Calculated properties

Zr2TaAuN (zirconium tantalum gold nitride) (P4/mmm) by MACE-MPA-0 (machine-learned potential) => volume of the unit cell 83.46 Å³, number of atoms in the cell 5
Ba6Se3S2 (C2) by PET-OMAD-S (machine-learned potential) => volume of the unit cell 803.4 Å³, number of formula units Z 2, volume per atom 36.52 Å³
InAlN2 (P3m1) by DFT (PBE) => volume of the unit cell 159.2 Å³, number of formula units Z 3
Co2NiGe2 (R3m) by DFT (r2SCAN) => volume of the unit cell (hexagonal axes, 15 atoms) 176.5 Å³
PtGe (platinum germanide) (P213) by PET-OMat-S (machine-learned potential) => volume of the unit cell 135.0 Å³, number of formula units Z 4
CGeSi14 (P-42m) by PET-OMAD-S (machine-learned potential) => volume of the unit cell (Z = 1) 298.4 Å³
Ta-Nb-Ir compound TaNbIr2 (P4/mmm) by DFT (r2SCAN) => volume of the unit cell 63.36 Å³, number of formula units Z 1, volume per atom 15.84 Å³
CuBr (copper bromide) (Fddd) by DFT (r2SCAN) => volume of the unit cell (32 atoms) 713.0 Å³
Hf-Au compound Hf5Au3 (P4/mmm) by PET-OMat-S (machine-learned potential) => volume of the unit cell (8 atoms) 162.3 Å³, volume per atom 20.28 Å³
Pd-Zn compound Pd5Zn (P4/mmm) by MACE-MPA-0 (machine-learned potential) => volume of the unit cell 90.79 Å³, number of formula units Z 1
GdMg2Rh5B2 (Cmmm) by DFT (r2SCAN) => volume of the unit cell (40 atoms) 552.4 Å³, volume per atom 13.81 Å³
Bi2ScS4Br (C2/m) by r2SCAN+rVV10 => volume of the unit cell 382.7 Å³, number of atoms in the cell 16